Simulation summary

r²SCAN run on Zr2Ti2WC5 [C2/m, no. 12] finished: unit cell volume = 225.6 Å³, number of atoms in the cell = 20
r²SCAN+rVV10 run on Ba2Pb [Fm-3m, no. 225] finished: cell volume (12 atoms) = 597.7 Å³, volume per atom = 49.81 Å³
r²SCAN+rVV10 run on BaAl2TeI6 [Cc, no. 9] finished: cell volume V (Z = 4) = 1692 Å³
GGA-PBEsol run on GeSnO4 [P321, no. 150] finished: unit cell volume = 244.6 Å³, number of formula units Z = 2, volume per atom = 20.39 Å³
r²SCAN run on Ba3Zn4Ga2 [C2/m, no. 12] finished: unit-cell volume = 515.5 Å³, number of formula units Z = 2
GGA-PBEsol run on HfPtHg [P21/m] finished: volume of the unit cell (6 atoms) = 110.3 Å³, volume per atom = 18.38 Å³
HSE06+D3 run on HgAl2S4 [I-4, no. 82] finished: volume of the conventional unit cell = 302.1 Å³, number of formula units Z = 2, volume per atom = 21.58 Å³
HSE run on NiPt2Fe [P4/mmm] finished: cell volume V = 55.12 Å³, number of atoms in the cell = 4
MACE-MPA-0 (machine-learned potential) run on Bi2RuAlO6 [R-3, no. 148] finished: cell volume (hexagonal axes) = 362.0 Å³, number of formula units Z = 3, volume per atom = 12.07 Å³
rVV10 run on ZrSn2S5Se [Cm] finished: cell volume V = 437.4 Å³, number of formula units Z = 2, volume per atom = 24.30 Å³
r²SCAN run on Cs2TlScF6 [Fm-3m, no. 225] finished: volume of the conventional unit cell = 822.8 Å³, number of atoms in the cell = 40
r²SCAN run on CaPtIn3 [Pnma, no. 62] finished: cell volume V = 473.2 Å³, number of formula units Z = 4, volume per atom = 23.66 Å³